{"compound": "Rb₂W₂O₇", "space_group": "P2₁/c", "method": "r2SCAN meta-GGA", "volume of the unit cell [Å³]": 340.8, "number of formula units Z": 2}
{"compound": "LiScSn₂O₆", "space_group": "R3", "method": "r2SCAN meta-GGA", "volume of the unit cell (hexagonal axes, 30 atoms) [Å³]": 343.9}
{"compound": "Heusler YAu2In", "space_group": "Fm-3m", "method": "SCAN", "volume of the unit cell (16 atoms) [Å³]": 330.0}
{"compound": "CaCO₃", "space_group": "Imm2", "method": "DFT (PBEsol)", "volume of the unit cell (10 atoms) [Å³]": 117.4, "volume per atom [Å³]": 11.74}
{"compound": "WMo3N4", "space_group": "P-6m2", "method": "DFT (PBE)", "volume of the unit cell [Å³]": 81.17, "number of atoms in the cell": 8}
{"compound": "Au₃Sn", "space_group": "Pm3̄m", "method": "r2SCAN+rVV10", "volume of the unit cell [Å³]": 74.72, "number of atoms in the cell": 4}
{"compound": "Ta₃MoSi₂", "space_group": "Fmm2", "method": "DFT (PBEsol)", "volume of the unit cell (Z = 4) [Å³]": 370.8}
{"compound": "NiAuCu2In8", "space_group": "I4/mmm", "method": "r2SCAN meta-GGA", "volume of the unit cell (Z = 2) [Å³]": 506.8}